With PBEsol, harmonic, we obtain for Mg2FeH6 [Fm-3m, cubic] a phonon zero-point energy (ZPE) with the PBEsol functional of 154.9 meV atom⁻¹, a harmonic lattice entropy at 298 K from PBEsol phonons of 90.9 J/(mol K) and a harmonic lattice specific heat at 298 K computed with the PBEsol functional of 104.4 J/(mol K).